compound  symmetry  theory  remark  result
RbK4AgSb2  R-3m  HSE06  -  unit cell volume (hexagonal axes, Z = 3) 926.1 Å³
orthorhombic ZrHfGe<sub>2</sub>N<sub>4</sub>  No. 25  PBEsol  -  unit cell volume 98.89 Å³; number of atoms in the cell 8
tetragonal ZrPS  No. 129  r²SCAN  -  cell volume V (6 atoms) 102.2 Å³
CsCuO  I4/mmm  PET-OMAD-S (machine-learned potential)  -  cell volume 568.1 Å³; number of formula units Z 8
trigonal Co<sub>2</sub>ZrLaSi<sub>2</sub>  No. 164  r²SCAN  -  volume of the conventional unit cell (Z = 1) 106.0 Å³; volume per atom 17.67 Å³
monoclinic InBO<sub>2</sub>  No. 4  optB86b-vdW  -  cell volume V 130.0 Å³; number of atoms in the cell 8
La2Ni2Sb  P4/mbm  r²SCAN  -  cell volume (Z = 2) 223.5 Å³; volume per atom 22.35 Å³
monoclinic Cu<sub>3</sub>Ag<sub>2</sub>Co<sub>2</sub>  No. 12  EAM (force field)  doubtful: it relaxed to a cell whose proportions differ from the given one's by over 8%  volume of the unit cell (14 atoms) 189.1 Å³
monoclinic SnGe<sub>3</sub>Se<sub>2</sub>Te<sub>2</sub>  No. 6  PBE  -  conventional cell volume 218.1 Å³; number of atoms in the cell 8; volume per atom 27.26 Å³
SrAcInO4  I4mm  PBEsol  -  volume of the conventional unit cell 218.3 Å³; number of atoms in the cell 14; volume per atom 15.60 Å³
cubic MgPb<sub>2</sub>TeO<sub>6</sub>  No. 225  r²SCAN  -  cell volume (Z = 4) 509.2 Å³
MnNiZn6  P4/mmm  PBEsol  -  unit cell volume 101.9 Å³; number of formula units Z 1
tetragonal Sn<sub>3</sub>PdNa<sub>2</sub>  No. 123  r²SCAN+rVV10  -  cell volume 137.9 Å³; number of atoms in the cell 6
PdPtNi8  P4/m  PET-OMat-S (machine-learned potential)  -  conventional cell volume (Z = 1) 118.0 Å³
trigonal Al<sub>5</sub>InSb<sub>6</sub>  No. 156  r²SCAN+SOC  -  unit cell volume (12 atoms) 364.2 Å³
trigonal NbBiC<sub>2</sub>  No. 156  PBE+D3(BJ)  -  volume of the unit cell 207.5 Å³; number of formula units Z 3
orthorhombic AlAcN<sub>2</sub>  No. 19  r²SCAN  -  unit cell volume 250.7 Å³; number of atoms in the cell 16
Hf4FeAl2O  P-3m1  SevenNet-0 (machine-learned potential)  -  conventional cell volume 137.3 Å³; number of atoms in the cell 8
trigonal tin dioxide (SnO<sub>2</sub>)  No. 154  PBE  -  unit cell volume 165.0 Å³; number of formula units Z 3; volume per atom 18.33 Å³
L12 Ni3Pt  Pm-3m  r²SCAN  -  unit cell volume 47.62 Å³; number of formula units Z 1
triclinic Sc<sub>2</sub>SrSiO<sub>6</sub>  No. 2  r²SCAN  -  unit cell volume (Z = 2) 253.2 Å³; volume per atom 12.66 Å³
hexagonal AgCs<sub>3</sub>S  No. 194  PBEsol  -  conventional cell volume (Z = 2) 515.5 Å³
trigonal strontium metaphosphate (SrP<sub>2</sub>O<sub>6</sub>)  No. 162  PET-MAD-S 1.6 (machine-learned potential)  -  unit cell volume 98.17 Å³; number of formula units Z 1
tetragonal SnZn<sub>2</sub>S<sub>4</sub>  No. 121  r²SCAN  -  unit cell volume (Z = 2) 315.4 Å³